Sr4Bi3 intermetallic (space group I-43d, cubic) by r²SCAN+rVV10 → shear modulus G 16.4 GPa, Young modulus 42.3 GPa, Poisson coefficient 0.29, crystal density 6.29 g/cc, hydrostatic bulk modulus 33.1 GPa, universal anisotropy 0.56
InGaSeS (space group P-3m1) by r²SCAN+rVV10 → phonon cutoff frequency 328 cm^-1, mean phonon frequency 172 cm^-1, Debye temperature from the mean phonon frequency 330 K, maximum phonon gap 36 cm^-1, vibrational energy at 0 K 32.0 meV per atom, specific heat at constant volume at 298 K 0.314 J g⁻¹ K⁻¹
Hf2NbZn intermetallic (space group P4/mmm, tetragonal) by DFT (r2SCAN) → avg. Bader vol. (Hf) 17.4 Å^3, avg. Bader vol. (Nb) 21.3 Å^3, avg. Bader vol. (Zn) 19.8 Å^3
Li3NdSb2 (space group P-3m1) by hybrid DFT (HSE06) → electrical conductivity per relaxation time σ/τ of the undoped material at 300 K 0.51 ×10¹⁸ per Ω m s, electrical conductivity per relaxation time σ/τ of the undoped material at 600 K 2.6 ×10¹⁸ per Ω m s, electrical conductivity per relaxation time σ/τ of the undoped material at 900 K 5.7 ×10¹⁸ per Ω m s
ordered InP0.4As0.6 (space group I-4m2, tetragonal) by PBEsol+D3(BJ) (remark: doubtful: the gap is so narrow that the bands may be inverted) → orientationally averaged effective hole mass (harmonic average) 0.049 m₀
SrHfO3 (space group Imma), holes by r²SCAN + spin-orbit coupling → Seebeck coefficient α for a doping density of 1e+18/cm³ at 600 K 840 μV K⁻¹, Seebeck coefficient α for a doping density of 1e+19/cm³ at 600 K 642 μV K⁻¹, Seebeck coefficient α for a doping density of 1e+20/cm³ at 600 K 444 μV K⁻¹, Seebeck coefficient α for a doping density of 1e+21/cm³ at 600 K 252 μV K⁻¹
lead titanium oxide Pb3TiO5 (space group Pmmn, orthorhombic) by DFT (r2SCAN) → electronic part of the relative permittivity (ε_el) 5.68, wavenumber of the lowest optical phonon at the Γ point 27 cm^-1, top of the phonon spectrum at Γ with the LO–TO correction applied 848 cm^-1
magnesium scandium uranium nitride Mg3Sc2UN6 (space group C2/m, monoclinic) by DFT (r2SCAN) → cell volume per atom 11.5 Å3/atom
amorphous Ge17Te45Se38 by r²SCAN+rVV10 (remark: a learned potential made the glass) → harmonic phonon specific heat at 100 K 0.188 J g⁻¹ K⁻¹, harmonic phonon specific heat at 150 K 0.216 J g⁻¹ K⁻¹, harmonic phonon specific heat at 200 K 0.229 J g⁻¹ K⁻¹, harmonic phonon specific heat at 250 K 0.236 J g⁻¹ K⁻¹, harmonic phonon specific heat at 300 K 0.240 J g⁻¹ K⁻¹, harmonic phonon specific heat at 400 K 0.244 J g⁻¹ K⁻¹
Ca2YInO (space group P4/mmm) by DFT (r2SCAN) → In-site V_zz -0.76 ×10²¹ V/m², EFG asymmetry (In) 0.00, abs(C_Q) for In 14.2 MHz, maximum indium nuclear quadrupole resonance (NQR) frequency 2.36 MHz, O-site V_zz 1.28 ×10²¹ V/m², EFG asymmetry (O) 0.00
niobium chromium ruthenium nitride Nb2CrRuN2 (space group P4mm, tetragonal), (1 1 0) face, d_slab = 6.4 Å by hybrid DFT (HSE06) → electronic density of states near the Fermi level (within about 0.2 eV) 0.357 states/eV per atom
strontium iridium chloride SrIrCl6 (space group C2/m, monoclinic) by r²SCAN+rVV10 → net magnetic moment μ 0.12 Bohr magnetons per atom
strontium yttrium oxide SrY2O4 (space group Cmcm, orthorhombic) by DFT (r2SCAN) → wavenumber of the most intense Raman band 361 cm^-1, percentage share of the strongest Raman line in the spectrum's area 22, absolute Raman efficiency of the dominant peak 32 ×10⁻⁹ per cm per sr, combined scattering efficiency of all Raman-active modes 150 ×10⁻⁹ per cm per sr, Tr(ε_∞)/3 3.82
Sr2ZnGa (space group P21/m) by DFT (r2SCAN) → bulk elastic modulus 30 GPa
molybdenum tungsten nitride MoW2N3 (space group Cm, monoclinic) by AM05 (remark: doubtful: it includes the strain energy of another functional's geometry) → formation energy from the elements -0.48 eV atom⁻¹
Y2C electride by HSE12s → theoretical VBM–CBM gap 0.00 eV [measured: band gap 0 eV (metallic, no gap)]
sodium indium antimonide NaInSb2 (space group P21, monoclinic) by perturbation theory (r²SCAN) → ion-clamped dielectric constant passed to AMSET 11.3
FePS (space group P21/c), O on S's site, in the growth that favours it most by r²SCAN with HSE06 band edges (remark: further charges may be stable) → defect formation energy at the valence band maximum (q = +2) 1.21 eV, defect formation energy at the valence band maximum (q = +1) 1.81 eV, defect formation energy at the valence band maximum (q = 0) 2.46 eV, defect formation energy at the valence band maximum (q = -1) 3.32 eV, defect formation energy at the valence band maximum (q = -2) 4.81 eV
AuV4C2Sb (space group P-6m2, hexagonal) by r²SCAN + spin-orbit coupling → magnetization due to electron spin 0.05 T
Ni2PtIn intermetallic (space group P4/mmm, tetragonal) by DFT (r2SCAN) → shear modulus G 76.4 GPa, Young modulus 201 GPa, Poisson coefficient 0.32, crystal density 12.7 g/cc, hydrostatic bulk modulus 183 GPa, universal anisotropy 0.73
MgPd8Ga2 intermetallic (space group C2/m, monoclinic) by DFT (r2SCAN) → abs(C_Q) for Ga 14.7 MHz, maximum gallium nuclear quadrupole resonance (NQR) frequency 7.87 MHz
Au5Al (space group C2/m) by DFT (r2SCAN) → average interband dielectric loss factor ε″ over the 800–2500 nm band 37
C4H2Cl2N4O3 (space group P21/c, monoclinic) by r²SCAN+rVV10 → N 2p electron count per atom (filled states) 3.1, N 2p-band center vs. VBM (occupied states) -3.93 eV, Cl 3p electron count per atom (filled states) 5.0, Cl 3p-band center vs. VBM (occupied states) -2.72 eV
FeNi2Pt intermetallic (space group P4/mmm, tetragonal) by DFT (r2SCAN) → real permittivity ε′ at 633 nm -9.5, absorptive part ε_2 of the complex permittivity for 633 nm light 34
neodymium iridium silicide NdIrSi3 (space group I4mm, tetragonal) by DFT (r2SCAN) → closest Ir–Si contact distance 2.36 Å, closest Nd–Si contact distance 3.12 Å
PtAlSi (space group F-43m) by DFT (r2SCAN) → Im ε_inter at ħω = 0.5 eV 30, Im ε_inter at ħω = 0.75 eV 19, Im ε_inter at ħω = 1 eV 6.5, Im ε_inter at ħω = 1.25 eV 3.5, Im ε_inter at ħω = 1.5 eV 2.3, Im ε_inter at ħω = 2 eV 1.6
Ga3N2P(11-20) slab (space group P3m1, trigonal), d_slab = 10.2 Å by hybrid DFT (HSE06) → theoretical VBM–CBM gap 0.98 eV
BaIn11 intermetallic (space group I41/amd, tetragonal) by DFT (r2SCAN) → Ba-site V_zz 2.61 ×10²¹ V/m², EFG asymmetry (Ba) 0.00, abs(C_Q) for Ba 14.9 MHz, maximum barium nuclear quadrupole resonance (NQR) frequency 7.43 MHz
Hf2AuC (space group R-3m) by DFT (r2SCAN) → average Bader charge of Hf 1.81 e, average Bader charge of Au -1.39 e, average Bader charge of C -2.24 e
zircon (ZrSiO4) by DFT (r2SCAN) → energy liberated by reaction with solid Al 1.31 eV per Al atom, relative mass increase Δm/m_0 for the first Al uptake step 39.3 %
strontium rhodium ruthenium oxide SrRhRuO6 (space group P312, trigonal) by DFT (r2SCAN) → separation of the two highest valence bands in the VBM spin channel 0.12 eV
palladium hafnium fluoride PdHfF6 (space group Fm-3m, cubic), (1 0 0) face, top layer F, then PdHfF4, from the bulk band edges by DFT (r2SCAN) → CBM depth below vacuum 5.86 eV